DFT results

Compound  Space group  Method  Electronic heat capacity coefficient γ_el [mJ/(mol K²)]
TiMo₂C₂  R-3m, no. 166  PBEsol with the coupling to phonons  11.67
Sr₃Cu₂Si₃  Amm2, no. 38  PBEsol with the coupling to phonons  20.09